{"compound": "ZnBe2S3", "space_group": "Fdd2", "system": "H_i", "method": "r²SCAN with HSE06 band edges", "emission FWHM at 300 K for electron capture in charge state 0 [eV]": 0.62}
{"compound": "Zn2GeSiP4", "space_group": "I-4", "system": "Va_Ge", "method": "r²SCAN with HSE06 band edges", "remark": "further charges may be stable", "emission FWHM at 300 K for electron capture in charge state +1 [eV]": 0.37}
{"compound": "barium calcium tungstate", "space_group": "I4/m", "system": "Ca_Ba", "method": "r²SCAN with HSE06 band edges", "emission FWHM at 300 K for electron capture in charge state +1 [eV]": 0.74}
{"compound": "ZnGaON", "space_group": "Pca2_1", "system": "Ni_Zn", "method": "r²SCAN with HSE06 band edges", "remark": "further charges may be stable", "emission FWHM at 300 K for electron capture in charge state +1 [eV]": 0.48}
{"compound": "Cu2CdSiSe3S", "space_group": "Cm", "system": "P_Si", "method": "r²SCAN with HSE06 band edges", "300 K emission peak width (FWHM) for capture of a VBM hole by the 0 charge state [eV]": 0.30}
{"compound": "RbNaZn2P2", "space_group": "P-3m1", "system": "C_P", "method": "r²SCAN with HSE06 band edges", "emission FWHM at 300 K for electron capture in charge state 0 [eV]": 0.31}
{"compound": "AuGaS2", "space_group": "Cc", "system": "N_S, Wyck. 4a, frac. coords. 0.26 0.17 0.77", "method": "r²SCAN with HSE06 band edges", "remark": "further charges may be stable", "emission FWHM at 300 K for electron capture in charge state 0 [eV]": 0.34}
{"compound": "W7MoSe16", "space_group": "P-6m2", "system": "F_Se, crystallographic site 6n, (x, y, z) = (0.5, 0.5, 0.37)", "method": "r²SCAN+rVV10 with HSE06 band edges", "emission FWHM at 300 K for electron capture in charge state +1 [eV]": 0.32}
{"compound": "YAG (YAG)", "system": "Ti_Y", "method": "DD-RSH-CAM", "emission FWHM at 300 K for electron capture in charge state +1 [eV]": 0.77}
{"compound": "triclinic magnesium pyroborate", "system": "Si_B, 2i site at (0.2, 0.68, 0.36)", "method": "r²SCAN with HSE06 band edges", "300 K emission peak width (FWHM) for capture of a VBM hole by the -1 charge state [eV]": 1.02}
{"compound": "Sr2Zn2O2SeS", "space_group": "P3m1", "system": "Va_Zn, 1c site (2/3, 1/3, 0.26)", "method": "r²SCAN with HSE06 band edges", "emission FWHM at 300 K for electron capture in charge state -1 [eV]": 0.44}
{"compound": "4H-silicon carbide", "space_group": "P6_3mc", "system": "Sr_C, Wyck. 2a, frac. coords. 0 0 0.19", "method": "HSE06 hybrid DFT", "remark": "further charges may be stable", "emission FWHM at 300 K for electron capture in charge state +3 [eV]": 0.34}